{"compound": "glassy GeSbSeS (atomic ratio Ge:Sb:Se:S = 23:29:24:24)", "method": "r2SCAN+rVV10", "remark": "a learned potential made the glass; this method failed its lab check; its conductivities tend to be low", "Allen-Feldman thermal conductivity (600 K) [W/(m K)]": 0.166}
{"compound": "FeCuSr2O3S(1 0 0)", "space_group": "#129", "system": "terminated by FeCuSr2O3S over FeCuSr2O3S, from the bulk band edges", "method": "r2SCAN meta-GGA", "surface ionization energy [eV]": 3.5}
{"compound": "B3S3Br3", "space_group": "#14", "method": "r2SCAN+rVV10 shifted to the HSE06 gap", "refractive index at long wavelengths": 1.94, "electronic permittivity": 3.76, "refractive index at 589 nm": 2.00, "birefringence at long wavelengths": 0.292, "birefringence at 589 nm": 0.327, "Abbe number": 22}
{"compound": "ilmenite-type TiSnO3", "space_group": "R-3", "method": "r2SCAN meta-GGA", "shear modulus [GPa]": 24, "Young's modulus [GPa]": 57}